r2SCAN+rVV10 with HSE06 band edges predicts that the R3̄c GaF₃(011̄2)/R3̄c RhF₃(011̄2) interface has a valence band discontinuity ΔEv (positive if higher in GaF₃) of -3.10 eV and a conduction band discontinuity ΔEc (positive if higher in GaF₃) of 1.46 eV.
r2SCAN+rVV10 predicts that AlPTe4 in P-42c (at 300 K) has a lattice thermal conductivity along the a axis within a single 100 nm grain of 0.75 W m-1 K-1, a b-axis κph within one 100 nm crystallite of 0.75 W m-1 K-1 and a κL along c in a single 100 nm grain of 0.49 W m-1 K-1.
HSE06 predicts that KNaZnSe₂ in C2/c, no. 15 has a formation energy of -1.1 eV per atom.
r2SCAN+rVV10 gives Tl3VS4 in I-43m a hull distance of 0.0 meV/atom, an atomization energy per atom of 3.76 eV per atom, a density of 6.23 g/cc and a formation energy with SOC of -0.667 eV per atom. As measured, it has a density of 6.24 g/cm³ (cubic).
PET-MAD-S 1.6 (machine-learned potential) gives MgPb₂Zn₂Se₅ in I4̄m2, no. 119 a volume per atom of 29 Å^3/atom.
r²SCAN predicts that the 99Ru Mössbauer spectrum of Ta6NiRu in Pm-3 has a Ru isomer shift relative to Ru metal of 0.14 mm/s and a ruthenium nuclear quadrupole coupling e²Qq of 0.00 mm/s.
r2SCAN+rVV10 predicts that Y₄SnAsTe₂ in P2/m, no. 10 has a single-crystal elastic constant C46 of 19.8 GPa.
r²SCAN predicts that the Fe₄Pd(011) surface in Fmmm, no. 69 has a surface energy per unit area of 2.0 J m-2.
r²SCAN predicts that the Ti₄TaAl₃(110) surface in I4/mcm, no. 140 has an electron work function of 4.3 eV.
r2SCAN+rVV10 predicts that a P6₃/mmc VP(101̄0)/P4/nmm BiOCl(001) junction has a shortest film–substrate distance of 3.12 Å.
HSE06 gives Ba₃SrSi₂ in Pmc2₁, no. 26 a theoretical lowest direct bandgap of 0.59 eV and a theoretical SOC-corrected band gap of 0.60 eV.
r2SCAN+rVV10 predicts that Ag₂AuAsTe₄ in P2/m, no. 10 has an ε1 at 633 nm of -8.6 and an ε2 at 633 nm of 38.